ZB GaAs, Cl interstitial (Cl_i), at the chemical potential limit most favorable to the defect by r²SCAN with HSE06 band edges -> formation energy (charge +1, Fermi level at VBM) 2.69 eV, formation energy (charge -1, Fermi level at VBM) 4.58 eV
NiRu3IrPt2 (Pnma) by DFT-r2SCAN -> incompressibility 291 GPa
Ti3WRu2 (P4/mmm) by DFT-r2SCAN -> heat of formation -0.53 eV atom⁻¹
Ir2O2F3 (C2/c) by DFT-r2SCAN -> ω_p 1.29 eV, rms Fermi velocity ⟨v_F²⟩^(1/2) 1.46 ×10⁵ m/s, ρ_0 × λ 47.6 ×10⁻¹⁶ Ω m², lowest plasma frequency ω_p 0.10 eV, highest plasma frequency ω_p in any direction 1.77 eV, product of bulk resistivity and mean free path (ρ_0λ) along the optimal axis 26.4 ×10⁻¹⁶ Ω m²